With rev-vdW-DF2, we obtain for a sheet of MoTe2 (two layers, turned 180°, Te over Te) a calculated minimum direct band gap of 1.111 eV.
With vdW-DF-cx, we obtain for CaSrNF [R3m] (-0.5% biaxial strain in the (0001) plane) a calculated minimum direct band gap of 1.944 eV.